[r2SCAN] Pt3ZrMg2 (#164): cell volume = 202.0 Å³, number of formula units Z = 2
[r2SCAN] RhSi2P2 (#14): cell volume V (10 atoms) = 159.8 Å³
[SCAN] SiSn (#187): conventional cell volume = 107.8 Å³, number of formula units Z = 2
[PBEsol] SnK2H6 (#225): conventional cell volume (36 atoms) = 530.9 Å³, volume per atom = 14.75 Å³
[LDA] Sr2TeCl2 (#166): unit cell volume (hexagonal axes) = 466.6 Å³, number of atoms in the cell = 15
[r2SCAN] Tl2Pt3SnS6 (P-3m1): conventional cell volume (12 atoms) = 282.6 Å³
[r2SCAN] IrCrSc2O8 (#65): unit cell volume (24 atoms) = 265.4 Å³
[r2SCAN] Ir2MgSe4 (#227): unit cell volume (56 atoms) = 1208 Å³
[r2SCAN] Ba9In4N (I4/m): unit cell volume = 1184 Å³, number of formula units Z = 2, volume per atom = 42.28 Å³
[r2SCAN] TlIrSm4 (#216): conventional cell volume (96 atoms) = 2694 Å³, volume per atom = 28.06 Å³
[r²SCAN+rVV10] NbBiO4 (#52): unit cell volume (24 atoms) = 330.2 Å³
[PBEsol] Sn8Ni3CoPd2 (#1): unit cell volume = 257.1 Å³, number of formula units Z = 1
[PET-OMat-S (machine-learned potential)] Al2PtIrMg4 (#187): unit-cell volume = 143.0 Å³, number of atoms in the cell = 8, volume per atom = 17.87 Å³
[r2SCAN] V2C (P-3m1): unit cell volume = 32.28 Å³, number of formula units Z = 1
[PBEsol] Al2S3 (I41md): volume of the conventional unit cell (20 atoms) = 472.2 Å³
[PBE+U] MnBiAg5O6 (#163): unit cell volume (Z = 2) = 376.5 Å³
[r2SCAN] SnPtLi2 (#216): volume of the unit cell = 250.7 Å³, number of atoms in the cell = 16
[MACE-MPA-0 (machine-learned potential)] ordered AlP0.25As0.25Sb0.5 (#8): volume of the unit cell (16 atoms) = 407.4 Å³
[r²SCAN+rVV10] FeBSe3 (#12): unit cell volume = 444.6 Å³, number of atoms in the cell = 20, volume per atom = 22.23 Å³
[r2SCAN] γ-TeO2: unit-cell volume (Z = 4) = 190.1 Å³, volume per atom = 15.84 Å³
[SevenNet-0 (machine-learned potential)] Y3Se2 (#166): cell volume V (hexagonal axes, 15 atoms) = 398.0 Å³, volume per atom = 26.54 Å³
[HSE06] ordered MgS0.8Te0.2 (#82): unit cell volume = 489.5 Å³, number of atoms in the cell = 20, volume per atom = 24.47 Å³
[r2SCAN] HfLi2TeO6 (#146): cell volume V (hexagonal axes, 30 atoms) = 318.0 Å³
[r2SCAN] Y4Al5Si6 (Cmc21): volume of the unit cell (60 atoms) = 1186 Å³
[LDA] ordered In0.5Ga0.5As0.5P0.5 (#9): conventional cell volume (16 atoms) = 373.8 Å³
[r2SCAN] Be3Ni2Lu (#191): unit cell volume = 70.20 Å³, number of atoms in the cell = 6
[r²SCAN+rVV10] Na2Sn(OH)6 (R-3): conventional cell volume (hexagonal axes, Z = 3) = 416.2 Å³, volume per atom = 9.250 Å³
[r²SCAN+rVV10] Bi4Ir (#166): unit cell volume (hexagonal axes) = 4292 Å³, number of formula units Z = 27
[r²SCAN+U] Li2MnF4 (P21/c): unit cell volume = 166.0 Å³, number of atoms in the cell = 14
[AM05] SnGe3STeSe2 (#6): cell volume = 195.3 Å³, number of formula units Z = 1
[r²SCAN+rVV10] BiSnGeO5 (I41): volume of the conventional unit cell (Z = 16) = 1590 Å³, volume per atom = 12.42 Å³
[r²SCAN+rVV10] VWS2Te2 (P3m1): volume of the conventional unit cell = 130.0 Å³, number of atoms in the cell = 6, volume per atom = 21.66 Å³